First-principles data

We ran r2SCAN+rVV10 on triclinic C14H17ClN2O3 in P-1 and found that its hull distance is 240 meV per atom, its E_coh per atom is 4.73 eV atom⁻¹ and its ρ_calc is 1.46 g/cm3.
We ran r2SCAN+U on orthorhombic Ba3Cr2O9Ta in Ama2 and found that its hull distance is 13 meV per atom, its ρ_calc is 7.02 g/cm3 and its formation energy per atom including spin-orbit coupling is -2.990 eV atom⁻¹.
When monoclinic ScSrTe4Y in P2/m is calculated with r2SCAN+rVV10, the hull distance is 36 meV per atom, the E_coh per atom is 4.60 eV atom⁻¹, the ρ_calc is 5.08 g/cm3 and the formation energy per atom including spin-orbit coupling is -1.659 eV atom⁻¹.
We ran r2SCAN+rVV10 on triclinic Bi14Br16Pd in P-1 and found that its hull distance is 17 meV per atom, its E_coh per atom is 2.62 eV atom⁻¹, its ρ_calc is 6.70 g/cm3 and its formation energy per atom including spin-orbit coupling is -0.520 eV atom⁻¹.
We ran r2SCAN+rVV10 on Ba4GeAs4 in P-43n and found that its hull distance is 0.0 meV per atom, its E_coh per atom is 4.01 eV atom⁻¹ and its ρ_calc is 5.09 g/cm3. As measured, it has a density of 5.04 g/cm³ (single crystal, measured density).
We ran r2SCAN+rVV10 on RbPuSnCl6 in P312 and found that its hull distance is 74 meV per atom, its E_coh per atom is 3.76 eV atom⁻¹, its ρ_calc is 3.59 g/cm3 and its formation energy per atom including spin-orbit coupling is -1.977 eV atom⁻¹.
When monoclinic Cl6UV in C2/m is calculated with r2SCAN+U+rVV10, the hull distance is 49 meV per atom, the ρ_calc is 4.01 g/cm3 and the formation energy per atom including spin-orbit coupling is -1.884 eV atom⁻¹.
We ran r2SCAN+U+rVV10 on hexagonal Cl9Cr2K3 in P63/m and found that its hull distance is 0.0 meV per atom and its ρ_calc is 2.59 g/cm3.
We ran r²SCAN on Ba2YbRuO6 in Fm-3m and found that its hull distance is 0.0 meV per atom, its E_coh per atom is 5.60 eV atom⁻¹ and its ρ_calc is 7.51 g/cm3.
When trigonal Br2Ca6FN3 in P-3m1 is calculated with r²SCAN, the hull distance is 10 meV per atom, the E_coh per atom is 4.37 eV atom⁻¹ and the ρ_calc is 3.43 g/cm3.
When trigonal F6LiNaSn in P-31c is calculated with r²SCAN, the hull distance is 17 meV per atom, the E_coh per atom is 4.19 eV atom⁻¹, the ρ_calc is 3.76 g/cm3 and the formation energy per atom including spin-orbit coupling is -2.945 eV atom⁻¹.
When monoclinic I4In2Mn in P21/m is calculated with r2SCAN+U+rVV10, the hull distance is 55 meV per atom, the ρ_calc is 4.78 g/cm3 and the formation energy per atom including spin-orbit coupling is -0.589 eV atom⁻¹.
When triclinic F3Na2O4SV in P-1 is calculated with r2SCAN+U, the hull distance is 0.0 meV per atom and the ρ_calc is 3.03 g/cm3.
We ran r2SCAN+rVV10 on ZnInF5·7H2O in P-1 and found that its hull distance is 0.0 meV per atom, its E_coh per atom is 3.70 eV atom⁻¹ and its ρ_calc is 2.68 g/cm3.
We ran r2SCAN+U on cubic BiCs2O6Pu in Fm-3m and found that its hull distance is 62 meV per atom and its ρ_calc is 7.88 g/cm3.
We ran r²SCAN on LaAgTiO4 in P4/nmm and found that its hull distance is 83 meV per atom, its E_coh per atom is 6.07 eV atom⁻¹ and its ρ_calc is 6.37 g/cm3.
We ran r2SCAN+rVV10 on triclinic C18H14Cl2N2Zn in P-1 and found that its hull distance is 175 meV per atom, its E_coh per atom is 5.13 eV atom⁻¹ and its ρ_calc is 1.68 g/cm3.
We ran r²SCAN on AlBO3 in Pnma and found that its hull distance is 49 meV per atom, its E_coh per atom is 6.57 eV atom⁻¹ and its ρ_calc is 3.49 g/cm3.
When monoclinic CdCoF6Tl2 in P2/m is calculated with r2SCAN+U, the hull distance is 4 meV per atom, the ρ_calc is 7.39 g/cm3 and the formation energy per atom including spin-orbit coupling is -2.196 eV atom⁻¹.
We ran r2SCAN+U on monoclinic F6InRbTi in Cm and found that its hull distance is 23 meV per atom and its ρ_calc is 4.03 g/cm3.
When rhombohedral Cl8Co2CsPu in R32 is calculated with r2SCAN+U, the hull distance is 74 meV per atom and the ρ_calc is 3.62 g/cm3.
When monoclinic Cl4LiTi in P2/m is calculated with r2SCAN+U+rVV10, the hull distance is 0.0 meV per atom and the ρ_calc is 2.53 g/cm3.
We ran r2SCAN+rVV10 on MgSe2 in C2/m and found that its hull distance is 130 meV per atom, its E_coh per atom is 3.28 eV atom⁻¹ and its ρ_calc is 4.15 g/cm3.
We ran r2SCAN+rVV10 on triclinic C10H12Br2CuN4O2 in P-1 and found that its hull distance is 281 meV per atom, its E_coh per atom is 4.60 eV atom⁻¹ and its ρ_calc is 2.29 g/cm3.